Simulation summary

formula	space group	theory	result
Ba5Ag4Zn	P4/mmm, No. 123	DFT-r2SCAN	avg. Bader charge (Ba) 1.12 e; avg. Bader charge (Ag) -1.13 e; avg. Bader charge (Zn) -1.08 e
BiTiTeO6	P-31c, No. 163	DFT-r2SCAN	avg. Bader charge (Bi) 2.09 e; avg. Bader charge (Ti) 2.28 e; avg. Bader charge (Te) 2.95 e; avg. Bader charge (O) -1.22 e
K2NaVI6	R-3, No. 148	r2SCAN+U+rVV10	avg. Bader charge (K) 0.85 e; avg. Bader charge (Na) 0.86 e; avg. Bader charge (V) 1.47 e; avg. Bader charge (I) -0.67 e
Mg2Pt2Zn	Immm, No. 71	DFT-r2SCAN	avg. Bader charge (Mg) 1.61 e; avg. Bader charge (Pt) -1.76 e; avg. Bader charge (Zn) 0.31 e
TlSrLaBr6	P-31c, No. 163	r2SCAN+rVV10	avg. Bader charge (Tl) 0.73 e; avg. Bader charge (Sr) 1.59 e; avg. Bader charge (La) 2.02 e; avg. Bader charge (Br) -0.72 e
CsRb2PuI8	P2/m, No. 10	r2SCAN+U	avg. Bader charge (Cs) 0.87 e; avg. Bader charge (Rb) 0.84 e; avg. Bader charge (Pu) 1.86 e; avg. Bader charge (I) -0.55 e
CsRbNaI3	P21/m, No. 11	r2SCAN+rVV10	avg. Bader charge (Cs) 0.82 e; avg. Bader charge (Rb) 0.82 e; avg. Bader charge (Na) 0.86 e; avg. Bader charge (I) -0.84 e
ScTiCu	P4/nmm	DFT-r2SCAN	avg. Bader charge (Sc) 0.92 e; avg. Bader charge (Cu) -1.55 e